First-principles data

La2YSi2 (P4/mbm, no. 127) was studied in r²SCAN, where its average Bader volume of La equals 25.6 Å^3, its average Bader volume of Y equals 24.0 Å^3 and its average Bader volume of Si equals 30.1 Å^3.
Ti5MoPd4 (P4/mmm, no. 123) was studied in r²SCAN, where its average Bader volume of Ti equals 10.5 Å^3, its average Bader volume of Mo equals 21.1 Å^3 and its average Bader volume of Pd equals 20.8 Å^3.
Within r²SCAN, GdNi2Si2 (I4/mmm) is found to have an average Bader volume of Gd of 16.2 Å^3, an average Bader volume of Ni of 13.8 Å^3 and an average Bader volume of Si of 15.6 Å^3.
ordered Sr0.8Ca0.2Se (I4/mmm, no. 139) was studied in r²SCAN+rVV10, where its average Bader volume of Sr equals 19.2 Å^3, its average Bader volume of Ca equals 14.8 Å^3 and its average Bader volume of Se equals 40.7 Å^3.